Simulation summary

compound  space group  theory  result
La14Co3Pt6  P3m1  r2SCAN meta-GGA  5d orbital population per La atom (occupied states) 2.2; occupied La 5d band centre relative to E_F -1.90 eV; 4f orbital population per La atom (occupied states) 0.2; occupied La 4f band centre relative to E_F -1.86 eV; 3d orbital population per Co atom (occupied states) 8.0; occupied Co 3d band centre relative to E_F -1.51 eV
ScTc2O8Cl  P-3m1  r2SCAN meta-GGA  3p orbital population per Cl atom (occupied states) 5.5; centroid of the occupied Cl 3p PDOS (E_VBM = 0) -0.75 eV
La2Ir4InSn3  P-4m2  r2SCAN meta-GGA  5s orbital population per In atom (occupied states) 1.1; occupied In 5s band centre relative to E_F -6.11 eV; 5p orbital population per In atom (occupied states) 2.0; occupied In 5p band centre relative to E_F -3.48 eV; 5s orbital population per Sn atom (occupied states) 1.3; occupied Sn 5s band centre relative to E_F -8.15 eV
Pd2In  C2/m  r2SCAN meta-GGA  4d orbital population per Pd atom (occupied states) 9.4; occupied Pd 4d band centre relative to E_F -2.89 eV; 5s orbital population per In atom (occupied states) 1.1; occupied In 5s band centre relative to E_F -6.23 eV; 5p orbital population per In atom (occupied states) 1.9; occupied In 5p band centre relative to E_F -3.77 eV
Fe3SnV2(PO4)6  P1  r²SCAN+U  3d orbital population per Fe atom (occupied states) 5.6; occupied Fe 3d band centre relative to E_F -7.51 eV; 5s orbital population per Sn atom (occupied states) 0.6; occupied Sn 5s band centre relative to E_F -10.51 eV; 5p orbital population per Sn atom (occupied states) 0.9; occupied Sn 5p band centre relative to E_F -7.95 eV
BaInOsO6  P312  r2SCAN meta-GGA  5d orbital population per Os atom (occupied states) 4.8; centroid of the occupied Os 5d PDOS (E_VBM = 0) -6.25 eV; 2p orbital population per O atom (occupied states) 4.9; centroid of the occupied O 2p PDOS (E_VBM = 0) -3.57 eV
NaAgHg2Cl6  C2/c  r²SCAN+rVV10  4d orbital population per Ag atom (occupied states) 9.9; centroid of the occupied Ag 4d PDOS (E_VBM = 0) -1.71 eV; 5d orbital population per Hg atom (occupied states) 10; centroid of the occupied Hg 5d PDOS (E_VBM = 0) -5.98 eV; 3p orbital population per Cl atom (occupied states) 5.6; centroid of the occupied Cl 3p PDOS (E_VBM = 0) -2.47 eV
ScZrCoNi  F-43m  r2SCAN meta-GGA  3d orbital population per Ni atom (occupied states) 8.8; occupied Ni 3d band centre relative to E_F -2.53 eV